According to r2SCAN+rVV10 with HSE06 band edges, orthorhombic ZrSi(001) on top of rhombohedral Cs2O(0001) (remark: this method failed a lab check: a barrier's change between two metals on one substrate) has an electron barrier of 1.70 eV and a hole barrier of 0.562 eV.
According to r2SCAN, In migration by the interstitial mechanism in HfO2 (monoclinic, charge +3) (remark: this method missed its lab check) has a migration barrier (within the (-1 0 2) plane) of 2.39 eV.
According to r2SCAN, the cubic TaN (331) surface (half a layer of Ta termination above N) has a tensile surface stress averaged over directions of 1.0 N/m.
According to r2SCAN, PrFe2Ge2 (#139) has an elastic constant (C11) of 166 GPa, an elastic constant (C12) of 78.8 GPa, an elastic constant (C13) of 69.0 GPa, an elastic constant (C33) of 171 GPa, an elastic constant (C44) of 46.3 GPa and an elastic constant (C66) of 79.1 GPa.
At the r2SCAN level, MoFe2Pt5 (#55) shows a states at the Fermi level per eV per atom of its element (Mo 4d) of 0.98, a states at the Fermi level per eV per atom of its element (Fe 3d) of 0.67 and a states at the Fermi level per eV per atom of its element (Pt 5d) of 0.41.
At the r2SCAN+U+rVV10 shifted to the HSE06 gap level, Rb3TiBr6 (#14) shows a refractive index at long wavelengths of 1.75, an electronic permittivity of 3.05, a refractive index at 589 nm of 1.79, a birefringence at long wavelengths of 0.012, a birefringence at 589 nm of 0.015 and a Abbe number of 20.
At the r2SCAN level, LaPd2Si2 (P4/nmm) shows a permittivity at 633 nm (ε1) of -2.3 and a permittivity at 633 nm (ε2) of 12.
According to LDA, ZrVSn (I4/mmm) has a density of states within about 0.2 eV of the Fermi level of 0.679 states/eV per atom.
According to r2SCAN+rVV10 shifted to the HSE06 gap, Ba2LaNpS6 (#14) has a refractive index at long wavelengths of 2.45, an electronic permittivity of 5.98, a refractive index at 589 nm of 2.71, a birefringence at long wavelengths of 0.047, a birefringence at 589 nm of 0.174 and an onset of direct absorption at 1 per μm of 1.93 eV.
At the r2SCAN+rVV10 with HSE06 band edges level, iron incorporated on the magnesium sublattice (FeMg) in Sr2MgBiSb (#36) (in the growth that favours it most) shows a formation energy with Fermi level in mid gap of 1.28 eV.
At the LDA level, RbScTeSe (#1) (remark: doubtful: it includes the strain energy of another functional's geometry) shows an energy of mixing from RbScTe2 and RbScSe2 in the R-3m structure of 16.39 meV/atom.
At the r2SCAN+rVV10 level, the GaAl2P3 (010) surface (#9) shows a surface energy of 1.09 J/m2.